Compound & Space group & Functional & Result \\
\hline
rhombohedral ScIr$_{2}$Ga$_{4}$ & R$\bar{3}$m & MACE-MPA-0 (machine-learned potential) & cell volume V (hexagonal axes, Z = 3) 346.4 Å³; volume per atom 16.50 Å³ \\
trigonal RaHg$_{2}$P$_{2}$ & P$\bar{3}$m1 & r²SCAN & cell volume V 135.1 Å³; number of atoms in the cell 5; volume per atom 27.02 Å³ \\
monoclinic MnFeGe$_{2}$ & P2$_{1}$ & GGA-PBEsol & cell volume V (8 atoms) 100.7 Å³; volume per atom 12.59 Å³ \\
Y5MgRh4 & P4/mmm & r²SCAN & cell volume V (10 atoms) 215.1 Å³; volume per atom 21.51 Å³ \\
monoclinic TaNbC$_{2}$ & Cm & PET-MAD-S 1.6 (machine-learned potential) & cell volume V 269.1 Å³; number of atoms in the cell 24 \\
trigonal NbW$_{3}$S$_{7}$Se & P3m1 & GFN1-xTB (tight binding) & cell volume V (Z = 1) 205.5 Å³; volume per atom 17.12 Å³ \\
monoclinic NaLiHSiB$_{3}$O$_{8}$ & P2$_{1}$/c & r2SCAN0 & cell volume V 582.6 Å³; number of formula units Z 4 \\
tetragonal LaYCd$_{6}$ & P4/mmm & GAM & cell volume V (8 atoms) 204.5 Å³ \\
triclinic Ti$_{5}$Ta & P$\bar{1}$ & HSE & cell volume V (6 atoms) 104.5 Å³ \\
orthorhombic KAg$_{2}$Cl$_{3}$ & Immm & r2SCAN+rVV10 & cell volume V (Z = 2) 292.9 Å³ \\
GaAl2Sb3 & P3m1 & PET-OMat-S (machine-learned potential) & cell volume V (12 atoms) 361.9 Å³ \\
NaAlSe2 & I4/mcm & r²SCAN & cell volume V (16 atoms) 369.8 Å³ \\
C15 ZrV$_{2}$ & Fd$\bar{3}$m & PET-OMat-S (machine-learned potential) & cell volume V 396.8 Å³; number of formula units Z 8 \\
K2GeMoN4 & I-4 & r2SCAN+rVV10 & cell volume V 261.1 Å³; number of atoms in the cell 16 \\
tetragonal RbTcF$_{8}$ & P4/nmm & r²SCAN & cell volume V 282.4 Å³; number of atoms in the cell 20 \\
hexagonal EuAgBi & P6$_{3}$mc & r²SCAN & cell volume V (6 atoms) 168.0 Å³; volume per atom 28.00 Å³ \\
MnO2 & Pbcn & r2SCAN+U+rVV10 & cell volume V (12 atoms) 108.6 Å³ \\
hexagonal Th$_{4}$Si$_{3}$Te$_{2}$ & P$\bar{6}$m2 & r²SCAN & cell volume V 491.4 Å³; number of formula units Z 2 \\
orthorhombic Pd$_{8}$CuGe$_{2}$ & Immm & r²SCAN & cell volume V 325.8 Å³; number of formula units Z 2; volume per atom 14.81 Å³ \\
orthorhombic KCu$_{4}$Te$_{4}$ & Pmma & r²SCAN & cell volume V 506.5 Å³; number of formula units Z 2 \\
YTi3 & P63/mmc & HISS & cell volume V (8 atoms) 164.9 Å³ \\
SnH3Cl & Cmc21 & rVV10 & cell volume V (Z = 4) 349.5 Å³ \\
monoclinic LaLu$_{3}$S$_{6}$ & P2$_{1}$/m & r²SCAN & cell volume V 458.4 Å³; number of atoms in the cell 20 \\
K6OPo2 & P-3m1 & GGA-PBEsol & cell volume V 301.5 Å³; number of atoms in the cell 9 \\